GaAsO$_4$ (C222$_1$) was studied in DFT (r2SCAN), where its bulk modulus equals 19 GPa.
Within r2SCAN+rVV10, Sr$_2$RhAs (Amm2) is found to have a bulk modulus of 48 GPa.
MgSnTe2 (P3m1) was studied in r2SCAN+rVV10, where its calculated layer band gap equals 0.58 eV.
FrCu$_3$S$_2$ (P$\bar{3}$m1) was studied in hybrid DFT (HSE06), where its calculated band gap equals 2.76 eV.
YPt6Sn (P4/mmm) was studied in DFT (r2SCAN), where its resistivity times mean free path along worst axis equals 17.5 ×10⁻¹⁶ Ω m².
Within optB86b-vdW, body-centered orthorhombic BeH$_2$ is found to have an isotropic shear modulus of 26.4 GPa, an isotropic Young's modulus of 59.6 GPa, an isotropic Poisson's ratio of 0.127, an elastic constant C11 of 52.1 GPa, an elastic constant C12 of 1.8 GPa and an elastic constant C13 of 2.8 GPa.
Within DFT (r2SCAN), CoGa$_6$O (P2) is found to have a net magnetic moment of 0.00 μB/atom.
Within DFT (r2SCAN), Y$_3$Cu$_2$Ga$_7$ (Cmmm) is found to have an interband ε2 (0.5 eV) of 49, an interband ε2 (0.75 eV) of 45, an interband ε2 (1 eV) of 40, an interband ε2 (1.25 eV) of 37, an interband ε2 (1.5 eV) of 30 and an interband ε2 (2 eV) of 19.